DFT results

| Crystal | Space group | Functional | Result |
|---|---|---|---|
| Sc<sub>2</sub>Rh<sub>5</sub>B<sub>2</sub>P | #127 | DFT-r2SCAN | unscreened Drude plasma energy 3.69 eV; smallest eigenvalue of the unscreened plasma frequency tensor 2.08 eV; lowest plasmon frequency 16.23 eV; solar absorptance of an opaque sample 47 %; luminous transmittance of a 10 nm thick film 22 %; spectral width of the hyperbolic regime 0.00 eV |
| Sc<sub>6</sub>Pd<sub>5</sub>Ag | #71 | DFT-r2SCAN | unscreened Drude plasma energy 5.89 eV; smallest eigenvalue of the unscreened plasma frequency tensor 5.59 eV; lowest plasmon frequency 10.71 eV; −Re(ε)/Im(ε) at a wavelength of 633 nm 0.91; solar absorptance of an opaque sample 38 %; luminous transmittance of a 10 nm thick film 61 % |
| Ru<sub>2</sub>ZnSi<sub>2</sub> | #127 | DFT-r2SCAN | unscreened Drude plasma energy 4.85 eV; smallest eigenvalue of the unscreened plasma frequency tensor 4.73 eV; lowest plasmon frequency 21.14 eV; solar absorptance of an opaque sample 48 %; luminous transmittance of a 10 nm thick film 40 %; spectral width of the hyperbolic regime 0.00 eV |
| Sc<sub>3</sub>RuRh<sub>2</sub>Al<sub>3</sub> | #189 | DFT-r2SCAN | unscreened Drude plasma energy 3.35 eV; smallest eigenvalue of the unscreened plasma frequency tensor 3.10 eV; lowest plasmon frequency 14.60 eV; solar absorptance of an opaque sample 44 %; luminous transmittance of a 10 nm thick film 23 %; spectral width of the hyperbolic regime 0.00 eV |
| Ca<sub>2</sub>YAg<sub>2</sub>Al<sub>7</sub> | #166 | DFT-r2SCAN | unscreened Drude plasma energy 4.39 eV; smallest eigenvalue of the unscreened plasma frequency tensor 3.44 eV; lowest plasmon frequency 13.08 eV; −Re(ε)/Im(ε) at a wavelength of 633 nm 0.04; solar absorptance of an opaque sample 38 %; luminous transmittance of a 10 nm thick film 18 % |
| Heusler Rh<sub>2</sub>MnAl | - | DFT-r2SCAN | unscreened Drude plasma energy 4.21 eV; lowest plasmon frequency 17.53 eV; solar absorptance of an opaque sample 45 %; luminous transmittance of a 10 nm thick film 24 %; interband ε<sub>2</sub> averaged over 800–2500 nm 28 |
| PtSnTe4 | P2/m | r²SCAN+rVV10 | unscreened Drude plasma energy 2.39 eV; smallest eigenvalue of the unscreened plasma frequency tensor 2.13 eV; lowest plasmon frequency 17.59 eV; solar absorptance of an opaque sample 43 %; luminous transmittance of a 10 nm thick film 18 %; spectral width of the hyperbolic regime 0.00 eV |
| CuZn<sub>8</sub> | #139 | DFT-r2SCAN | unscreened Drude plasma energy 9.87 eV; smallest eigenvalue of the unscreened plasma frequency tensor 9.71 eV; lowest plasmon frequency 12.06 eV; −Re(ε)/Im(ε) at a wavelength of 633 nm 3.1; solar absorptance of an opaque sample 11 %; luminous transmittance of a 10 nm thick film 20 % |
| La3Ni2Ir7 | R-3m | DFT-r2SCAN | unscreened Drude plasma energy 2.93 eV; smallest eigenvalue of the unscreened plasma frequency tensor 2.85 eV; −Re(ε)/Im(ε) at a wavelength of 633 nm 0.29; solar absorptance of an opaque sample 35 %; luminous transmittance of a 10 nm thick film 16 %; spectral width of the hyperbolic regime 0.00 eV |
| Dy<sub>2</sub>Ti<sub>3</sub>Si<sub>4</sub> | #92 | DFT-r2SCAN | unscreened Drude plasma energy 1.72 eV; smallest eigenvalue of the unscreened plasma frequency tensor 1.31 eV; lowest plasmon frequency 17.07 eV; solar absorptance of an opaque sample 50 %; luminous transmittance of a 10 nm thick film 27 %; spectral width of the hyperbolic regime 0.00 eV |
| Mg5InGa2 | Imm2 | DFT-r2SCAN | unscreened Drude plasma energy 7.15 eV; smallest eigenvalue of the unscreened plasma frequency tensor 5.61 eV; lowest plasmon frequency 12.19 eV; −Re(ε)/Im(ε) at a wavelength of 633 nm 1.1; solar absorptance of an opaque sample 18 %; luminous transmittance of a 10 nm thick film 14 % |
| Sr<sub>2</sub>Ag<sub>3</sub>Zn<sub>4</sub>In | #115 | DFT-r2SCAN | unscreened Drude plasma energy 5.12 eV; smallest eigenvalue of the unscreened plasma frequency tensor 4.15 eV; lowest plasmon frequency 9.88 eV; −Re(ε)/Im(ε) at a wavelength of 633 nm 1.5; solar absorptance of an opaque sample 24 %; luminous transmittance of a 10 nm thick film 35 % |
| ZnIn5 | C2/m | DFT-r2SCAN | unscreened Drude plasma energy 9.85 eV; smallest eigenvalue of the unscreened plasma frequency tensor 9.08 eV; lowest plasmon frequency 11.14 eV; −Re(ε)/Im(ε) at a wavelength of 633 nm 2.6; solar absorptance of an opaque sample 9 %; luminous transmittance of a 10 nm thick film 14 % |
| Nb2MoGa2 | P4/mbm | DFT-r2SCAN | unscreened Drude plasma energy 2.46 eV; smallest eigenvalue of the unscreened plasma frequency tensor 2.18 eV; lowest plasmon frequency 19.53 eV; solar absorptance of an opaque sample 44 %; luminous transmittance of a 10 nm thick film 20 %; spectral width of the hyperbolic regime 0.00 eV |
| BaMg<sub>4</sub>Ag<sub>2</sub> | #166 | DFT-r2SCAN | unscreened Drude plasma energy 5.03 eV; smallest eigenvalue of the unscreened plasma frequency tensor 2.93 eV; lowest plasmon frequency 8.32 eV; −Re(ε)/Im(ε) at a wavelength of 633 nm 0.77; solar absorptance of an opaque sample 27 %; luminous transmittance of a 10 nm thick film 27 % |
| HfTa<sub>5</sub>Ru<sub>6</sub> | #65 | DFT-r2SCAN | unscreened Drude plasma energy 4.40 eV; smallest eigenvalue of the unscreened plasma frequency tensor 3.76 eV; lowest plasmon frequency 16.77 eV; solar absorptance of an opaque sample 42 %; luminous transmittance of a 10 nm thick film 19 %; spectral width of the hyperbolic regime 0.00 eV |
| Ni6Ga2N | P4/mmm | DFT-r2SCAN | unscreened Drude plasma energy 2.88 eV; smallest eigenvalue of the unscreened plasma frequency tensor 2.37 eV; lowest plasmon frequency 16.50 eV; −Re(ε)/Im(ε) at a wavelength of 633 nm 0.06; solar absorptance of an opaque sample 44 %; luminous transmittance of a 10 nm thick film 31 % |
| YZr<sub>2</sub>Ru | #71 | DFT-r2SCAN | unscreened Drude plasma energy 4.03 eV; smallest eigenvalue of the unscreened plasma frequency tensor 3.94 eV; lowest plasmon frequency 15.27 eV; solar absorptance of an opaque sample 42 %; luminous transmittance of a 10 nm thick film 20 %; spectral width of the hyperbolic regime 0.00 eV |
| ScZrRhZn | #216 | DFT-r2SCAN | unscreened Drude plasma energy 3.50 eV; lowest plasmon frequency 13.89 eV; −Re(ε)/Im(ε) at a wavelength of 633 nm 0.09; solar absorptance of an opaque sample 44 %; luminous transmittance of a 10 nm thick film 42 %; interband ε<sub>2</sub> averaged over 800–2500 nm 41 |
| Ca<sub>2</sub>Pt<sub>3</sub>AuGe<sub>4</sub> | #115 | DFT-r2SCAN | unscreened Drude plasma energy 4.90 eV; smallest eigenvalue of the unscreened plasma frequency tensor 2.59 eV; lowest plasmon frequency 14.36 eV; −Re(ε)/Im(ε) at a wavelength of 633 nm 0.76; solar absorptance of an opaque sample 35 %; luminous transmittance of a 10 nm thick film 38 % |
| La<sub>3</sub>IrZn<sub>3</sub> | #12 | DFT-r2SCAN | unscreened Drude plasma energy 2.90 eV; smallest eigenvalue of the unscreened plasma frequency tensor 2.30 eV; lowest plasmon frequency 12.24 eV; −Re(ε)/Im(ε) at a wavelength of 633 nm 0.25; solar absorptance of an opaque sample 39 %; luminous transmittance of a 10 nm thick film 27 % |
| YNi<sub>2</sub>IrB | #123 | DFT-r2SCAN | unscreened Drude plasma energy 3.71 eV; smallest eigenvalue of the unscreened plasma frequency tensor 3.57 eV; lowest plasmon frequency 14.55 eV; solar absorptance of an opaque sample 48 %; luminous transmittance of a 10 nm thick film 23 %; spectral width of the hyperbolic regime 0.00 eV |
| MgPdAl2 | Cmcm | DFT-r2SCAN | unscreened Drude plasma energy 6.06 eV; smallest eigenvalue of the unscreened plasma frequency tensor 4.68 eV; lowest plasmon frequency 15.59 eV; −Re(ε)/Im(ε) at a wavelength of 633 nm 0.64; solar absorptance of an opaque sample 31 %; luminous transmittance of a 10 nm thick film 32 % |
| Ca<sub>5</sub>MgGa<sub>4</sub> | #123 | DFT-r2SCAN | unscreened Drude plasma energy 5.38 eV; smallest eigenvalue of the unscreened plasma frequency tensor 4.66 eV; lowest plasmon frequency 11.18 eV; −Re(ε)/Im(ε) at a wavelength of 633 nm 1.0; solar absorptance of an opaque sample 30 %; luminous transmittance of a 10 nm thick film 38 % |
| La2Y2Pt3 | I213 | DFT-r2SCAN | unscreened Drude plasma energy 1.81 eV; lowest plasmon frequency 11.70 eV; −Re(ε)/Im(ε) at a wavelength of 633 nm 0.61; solar absorptance of an opaque sample 41 %; luminous transmittance of a 10 nm thick film 38 %; interband ε<sub>2</sub> averaged over 800–2500 nm 44 |
| ScTi<sub>2</sub>Cu<sub>4</sub> | #139 | DFT-r2SCAN | unscreened Drude plasma energy 3.84 eV; smallest eigenvalue of the unscreened plasma frequency tensor 2.71 eV; lowest plasmon frequency 14.10 eV; −Re(ε)/Im(ε) at a wavelength of 633 nm 0.03; solar absorptance of an opaque sample 45 %; luminous transmittance of a 10 nm thick film 24 % |
| La2Pd3Ga4Sn | P-4m2 | DFT-r2SCAN | unscreened Drude plasma energy 4.12 eV; smallest eigenvalue of the unscreened plasma frequency tensor 2.56 eV; lowest plasmon frequency 12.81 eV; −Re(ε)/Im(ε) at a wavelength of 633 nm 0.16; solar absorptance of an opaque sample 41 %; luminous transmittance of a 10 nm thick film 26 % |
| La2PtGe2 | C2/m | DFT-r2SCAN | unscreened Drude plasma energy 1.94 eV; smallest eigenvalue of the unscreened plasma frequency tensor 1.25 eV; lowest plasmon frequency 13.67 eV; solar absorptance of an opaque sample 53 %; luminous transmittance of a 10 nm thick film 29 %; spectral width of the hyperbolic regime 0.00 eV |
| ZnIn<sub>6</sub>Sn | #12 | DFT-r2SCAN | unscreened Drude plasma energy 8.53 eV; smallest eigenvalue of the unscreened plasma frequency tensor 8.30 eV; lowest plasmon frequency 11.38 eV; −Re(ε)/Im(ε) at a wavelength of 633 nm 2.1; solar absorptance of an opaque sample 11 %; luminous transmittance of a 10 nm thick film 13 % |
| CaAu<sub>2</sub>Bi<sub>2</sub> | #11 | r²SCAN+rVV10 | unscreened Drude plasma energy 2.95 eV; smallest eigenvalue of the unscreened plasma frequency tensor 1.85 eV; lowest plasmon frequency 11.60 eV; −Re(ε)/Im(ε) at a wavelength of 633 nm 0.02; solar absorptance of an opaque sample 41 %; luminous transmittance of a 10 nm thick film 21 % |
| ZnSn2Bi | R3m | r²SCAN+rVV10 | unscreened Drude plasma energy 6.83 eV; smallest eigenvalue of the unscreened plasma frequency tensor 5.98 eV; lowest plasmon frequency 13.20 eV; −Re(ε)/Im(ε) at a wavelength of 633 nm 1.2; solar absorptance of an opaque sample 21 %; luminous transmittance of a 10 nm thick film 19 % |
| TaCu2Zn3 | P4/mmm | DFT-r2SCAN | unscreened Drude plasma energy 6.27 eV; smallest eigenvalue of the unscreened plasma frequency tensor 5.05 eV; lowest plasmon frequency 15.95 eV; −Re(ε)/Im(ε) at a wavelength of 633 nm 0.23; solar absorptance of an opaque sample 36 %; luminous transmittance of a 10 nm thick film 31 % |